Simulation summary

At the Boltzmann equation in r2SCAN+rVV10 level, NbSe2Cl2 [#2] (temperature: 300) shows a κl,avg (300 K, phonon BTE, r2SCAN) of 4.62 W/m·K, a 300 K lattice thermal conductivity (LTC) in the lowest-κ direction from r2SCAN Boltzmann transport calculations of 0.97 W/m·K, a ratio of the largest to the smallest principal lattice thermal conductivity at 300 K in r2SCAN with van der Waals interactions of 8.2, a r2SCAN+vdW average phonon linewidth-to-frequency ratio at 300 K of 1.4 % and a r2SCAN BTE coherent share of κ_lat at 300 K of 2 %.